Computed values

- calcium ferrite-type MgAl2O4(201) surface [Pnma], Al-terminated, with O beneath, from the bulk band edges: DFT (r2SCAN) surface electron affinity 1.85 eV
- tetragonal intermetallic Rh2FeSn(112) surface [I4/mmm], Rh2FeSn-terminated, with Rh2FeSn beneath: DFT (r2SCAN) surface energy 1.47 J/m2
- TaMnNi2 [I4/mmm], on the lattice of TaMnPt2: PBEsol+DMFT largest lasting moment of a d shell in the paramagnet 2.844 μB, largest instantaneous moment of a d shell 3.187 μB
- tetragonal magnesium iron boride MgFe2B2 [I4/mmm]: MACE-MPA-0 (machine-learned potential) (remark: not the ground state) volume 10.0 Å³/atom
- monoclinic Fe3Se4: r2SCAN+rVV10 nearest neighbours (Fe–Se) 2.44 Å
- monoclinic C2H4N2O2 [P21/c]: hybrid DFT (HSE06) theoretical band gap 3.21 eV
- triclinic barium silver antimonide BaAg3Sb2 [P-1], neutral vacant Ag site (next to 7 Ag and 3 Sb), supercell of 24 atoms: DFT (r2SCAN) mean outward shift of the defect site's first shell of neighbours -0.085 Å, largest shift of a host atom 0.600 Å
- tetragonal francium radium niobium oxide FrRa2Nb3O10 [P4/mmm]: hybrid DFT (HSE06) theoretical band gap 2.87 eV
- AgMg(110) on top of NiGe(210) (MnP structure): r2SCAN+rVV10 work of separation 2.08 J/m², work of adhesion (at most twice the metal's surface energy) 2.08 J/m², contact angle 24 degrees, spacing 1.70 Å
- triclinic SrSc2(SeO3)4 [P-1], La substituting for Sr: r2SCAN with HSE06 band edges emission width at 300 K (hole capture at charge -1) 0.70 eV
- amorphous ZnO–In2O3–Ga2O3 (63 mol% ZnO, 21.9 mol% In2O3, 15.1 mol% Ga2O3): r2SCAN+rVV10 (remark: a learned potential made the glass) density 5.96 g/cm³
- monoclinic sodium europium oxide Na2EuO3 [C2/c]: DFT (r2SCAN) theoretical least direct gap 0.17 eV
- tetragonal silver indium aluminum selenide Ag2InAlSe4 [I-4], Cr substituting for In, growth conditions giving the lowest defect formation energy: r2SCAN+rVV10 with HSE06 band edges formation energy with Fermi level in mid gap 1.31 eV
- Ga3AlP3Sb [R3m], neutral P vacancy (next to 4 Ga), 32-atom cell, from the pure elements: DFT-PBEsol (remark: doubtful) defect formation energy 1.83 eV
- Ag2Cu5Al5 [P3m1], Au substituting for Ag (next to 9 Ag and 3 Cu), 1 in 8: DFT (r2SCAN) lattice constant a 2.787 Å, lattice constant c 25.34 Å, mean distance from the doped site to its 12 nearest neighbours 2.813 Å, change in volume per atom 0.100 %
- orthorhombic intermetallic Y3Pt [Pnma]: DFT (r2SCAN) states at the Fermi level 0.97 per eV per atom
- CuAuS4 [P2/c], holes: r2SCAN + SOC (remark: The undoped crystal's own electrons and holes change the coefficient by 10 μV/K or more up to 10¹⁸ per cm³ at 300 K, up to 10¹⁹ at 600 K and up to 10²⁰ at 900 K, and the second set's often at heavier doping and lower temperature too. Those values, of which some even have their sign reversed, hang on the gap, and on giving electrons and holes the same relaxation time. r2SCAN usually makes a gap too narrow. HSE06 gives these bands a gap of 0.71 eV) highest power factor over relaxation time (with a coefficient of at least 100 microvolt per K, 300 K) 7.3 ×10¹⁰ W/(m K² s), highest power factor over relaxation time (with a coefficient of at least 100 microvolt per K, 600 K) 28 ×10¹⁰ W/(m K² s)
- Sc2Pt3Si2 [Pbam]: DFT (r2SCAN) states at Fermi level with spin-orbit coupling 0.17 per eV per atom, cohesive energy with spin-orbit coupling 5.94 eV/atom
- HfZrO4 [Pc], interstitial O, an ordered alloy: hybrid DFT (HSE06) (remark: the host may rearrange around O_i(+2)) net spin moment (charge +2) 0 μB
- monoclinic tungsten tin sulfide WSnS4 [Cm], 2D slab, 3L: r2SCAN+rVV10 cleavage energy 0.33 J/m2
- cubic vanadium cobalt germanide VCoGe [F-43m], As substituting for Ge, site fraction 1/8: DFT-PBEsol theoretical widest gap near the Fermi level 0.701 eV, theoretical gap between filled and empty levels 0.000 eV
- Sc4Rh3Ga [P4/mmm]: DFT (r2SCAN) unscreened plasma energy of free electrons 3.95 eV, least unscreened plasma energy over polarisations 3.81 eV, lowest plasmon 12.39 eV, plasmonic quality −ε1/ε2 at 633 nm 0.23, sunlight absorbed by an opaque piece 43 %, daylight through a 10 nm film 37 %
- moskvinite-(Y) (KNa2YSi6O15), Al substituting for Si, crystallographic position 16j, x/a = 0.17, y/b = 0.15, z/c = 0.47: hybrid DFT (HSE06) transition level above valence band (0/-1) 1.50 eV, transition level below conduction band (0/-1) 5.21 eV
- orthorhombic Li4Ba2GeSi [Pmm2]: DFT (r2SCAN) states at the Fermi level per eV per atom of its element (Ba 5d) 0.11, states at the Fermi level per eV per atom of its element (Ge 4s) 0.002, states at the Fermi level per eV per atom of its element (Ge 4p) 0.16, states at the Fermi level per eV per atom of its element (Si 3p) 0.15